First-principles data

Task: estimate the r2SCAN result for hexagonal AuLiC2 (space group P-6m2, No. 187).
Answer: conventional cell volume 64.56 Å³ and number of atoms in the cell 4

Q: What does PBEsol give for orthorhombic Au3Ti2 (space group Cmcm, No. 63)?
A: The cell volume is 331.0 Å³ and the number of atoms in the cell is 20.

Task: estimate the HSE06 result for Mg2STe (space group R3m).
Answer: unit cell volume (hexagonal axes) 332.9 Å³ and number of formula units Z 3

Q: What does r2SCAN give for tetragonal Mn2WB2 (space group P42/mnm, No. 136)?
A: The volume of the unit cell (Z = 4) is 198.4 Å³.